Calculated properties

Crystal	Space group	System	Theory	Remark	Result
Pb5Sn2Se7	C2/m	P substituting for Se (site 4 of 4), 1 in 14	GAM	doubtful: the cells may differ in a second way, such as a distortion that only some of them made, so their differences needn't come from the stated change	substitutional energy 1.7 eV
V2GeAs3	#12	-	DFT (r2SCAN)	-	atomic volume 16 A^3/atom
ScOCl	#59	-	r2SCAN+D3(BJ)	-	calculated electronic band gap 4.8 eV
lanthanum palladium silicide LaPd2Si2	#129	-	DFT (r2SCAN)	-	principal component of the electric field gradient at the lanthanum site 3.42 ×10²¹ V/m²; EFG asymmetry parameter η at the La site 0.00; La quadrupolar coupling magnitude 17.0 MHz; highest ν_NQR(La) 3.65 MHz
gadolinium gold silicide GdAu2Si2	#129	-	hybrid DFT (HSE06)	-	calculated electronic band gap 0.0 eV
c-Si	-	S at a substitutional site complexed with S at a substitutional site	hybrid DFT (HSE06)	-	pairing energy (Fermi level at the valence band maximum, positive means attraction) 1.28 eV; pairing energy (Fermi level in the middle of the gap, positive means attraction) 2.35 eV; pairing energy (Fermi level at the conduction band minimum, positive means attraction) 2.36 eV; pairing energy (neutral defects, positive means attraction) 2.36 eV
kesterite SnZnCu2Se4	-	-	r2SCAN+rVV10	-	crystal elongation from the Wulff construction 1.13; ECS flatness 1; relative area of the most exposed facet family in the Wulff construction 39 %; average surface energy of the equilibrium crystal shape 0.59 J m-2; formation energy ΔEf for a 5 nm crystallite -0.355 eV/atom; Wadell sphericity of the Wulff polyhedron 0.95
barium titanium selenide BaTiSe3	#9	-	r2SCAN+rVV10	-	shortest Ti–Se bond length 2.38 angstrom; shortest Ba–Se bond length 3.31 angstrom